First-principles data

r2SCAN gives the Si(110)/HfSi interface, with interfacial Er a specific interfacial energy of 0.63 J/m^2.
r2SCAN gives the 4H-SiC(000-1)/MoAl₅ interface a specific interfacial energy of 1.67 J/m^2.
r2SCAN predicts that Ta2B on Ge(001) has a specific interfacial energy of 1.35 J/m^2.
r2SCAN gives the BAs(110)/W interface a specific interfacial energy of 2.10 J/m^2.
r2SCAN predicts that the AlN(0001)/ErGa₂ interface has a specific interfacial energy of 1.69 J/m^2.
r2SCAN predicts that the 6H-SiC(000-1)/HfMo₂ interface has a specific interfacial energy of 0.57 J/m^2.
r2SCAN gives Hf5Ga3 on InAlAs2(001) a specific interfacial energy of -0.06 J/m^2.
r2SCAN predicts that the α-Ga₂O₃(0001)/YRh₂ interface has a specific interfacial energy of -2.45 J/m^2.
r2SCAN gives the InAlP₂(001)/TiSi interface a specific interfacial energy of 0.54 J/m^2.